- rhombohedral PbSnTe2 [R-3m]: rev-vdW-DF2 total spin moment 0.00 μB/formula unit
- trigonal MnSe [P-3m1]: TASK (remark: not the ground state) total spin moment 4.62 μB/formula unit
- triclinic Sr16Mn7SnMo8O48 [P-1]: r2SCAN+U (remark: the magnetic order is undecided) total spin moment 3.00 μB/formula unit
- hexagonal CeH3O3 [P63/m]: PBE (remark: another spin order may be lower) total spin moment 1.00 μB/formula unit
- cubic MnZn3O4 [P-43m]: HSE06 (remark: other calculations of this phase find no net moment) total spin moment 5.00 μB/formula unit
- trigonal Hf2(CN2)N2 [P-3m1]: r2SCAN+rVV10 total spin moment 0.00 μB/formula unit
- tetragonal SrIrBe [P4/nmm]: r2SCAN+rVV10 total spin moment 0.00 μB/formula unit
- triclinic MoTcBr7 [P-1]: r2SCAN+rVV10 total spin moment 0.00 μB/formula unit
- tetragonal La2Cu2AsO2Se [P4mm]: r2SCAN total spin moment 0.00 μB/formula unit
- orthorhombic PdMoF8 [Ima2]: r2SCAN+U total spin moment 0.00 μB/formula unit
- Tl2Cd2ICl5 [Imm2]: r2SCAN+rVV10 total spin moment 0.00 μB/formula unit
- orthorhombic CrReCo2P2 [Pmn21]: PBE (remark: another spin order may be lower) total spin moment 2.94 μB/formula unit
- Cu2VSeO3 [Cm]: OFR2 (remark: another spin order may be lower) total spin moment 0.96 μB/formula unit
- orthorhombic TiCoIrAl [Pmmm]: OFR2 (remark: another spin order may be lower) total spin moment 0.99 μB/formula unit
- orthorhombic Al2SiSeS4 [Imm2]: r2SCAN total spin moment 0.00 μB/formula unit
- Cs2Si2S5 [R3]: r2SCAN+rVV10 total spin moment 0.00 μB/formula unit
- tetragonal K3RhO4 [I4/mmm]: AM05 (remark: another spin order may be lower) total spin moment 1.99 μB/formula unit
- monoclinic NiP2 [C2/c]: PBEsol total spin moment 0.00 μB/formula unit
- orthorhombic Ti2CuZnSi2 [Pmn21]: r2SCAN total spin moment 0.00 μB/formula unit
- hexagonal Ta2Ni3Ge [P63/mmc]: r2SCAN total spin moment 3.0 μB/formula unit
- tetragonal NbMoGeSi3 [P4mm]: r2SCAN total spin moment 0.00 μB/formula unit
- orthorhombic CrFePd3Pt3 [Amm2]: r2SCAN (remark: another spin order may be lower) total spin moment 8.08 μB/formula unit
- orthorhombic HfTiN [Cmmm]: r2SCAN total spin moment 0.00 μB/formula unit
- orthorhombic Ti5Cu6Al [Immm]: optB88-vdW (remark: another spin order may be lower) total spin moment 3.93 μB/formula unit